Computed values

Boltzmann equation in PET-MAD, on a structure that the potential relaxed and DFT didn't, with P's mass set to 79 predicts that Zn2GeP2Se (space group I-4m2) (temperature: 300, mass of: P, mass: 79.0) has a relative coherence contribution to the lattice thermal conductivity at 300 K (BTE, machine-learned potential, mass of one element modified) of 0.48 %, a Γ$_{4ph}$/Γ$_{total}$ of heat-carrying modes (300 K, MLIP-based BTE, modified mass for one element) of 9.8 %, a κ-weighted median phonon MFP at 300 K with mass substitution on one element (Boltzmann transport, ML force field) of 165.6 nm, a lattice thermal conductivity along the a axis at 300 K from the Boltzmann transport equation using a machine learning interatomic potential, with the mass of one element altered of 23.99 W/m·K, a MLIP-based phonon thermal conductivity in the b direction at 300 K from Boltzmann transport theory with one element's mass artificially altered of 23.99 W/m·K and a lattice thermal conductivity along the c axis at 300 K (BTE, machine-learning potential) with the atomic mass of one element changed of 15.20 W/m·K.